With PET-MAD-S 1.6 (machine-learned potential), we obtain for NaTaF6 (R-3m) a wavenumber of the lowest-lying optical phonon at the Brillouin zone centre (negative if imaginary) of -143.8 cm^-1.
With hybrid DFT (HSE06), we obtain for Bi2SnCdK2 (P3m1) (cell parameters taken from K2PbSnBi2) a wavenumber of the lowest-lying optical phonon at the Brillouin zone centre (negative if imaginary) of 16.82 cm^-1.